Simulation summary

compound & symmetry & functional & D(E$_{F}$) [per eV per atom] \\
\hline
YMg$_{4}$Ir & #51 & r2SCAN & 0.53 \\
Pd2CuSi4 & R-3m & r2SCAN & 0.31 \\
Ta$_{3}$MoZn$_{8}$ & #156 & r2SCAN & 0.37 \\
K3FeOs2O9 & P-3m1 & r2SCAN+U & 0.33 \\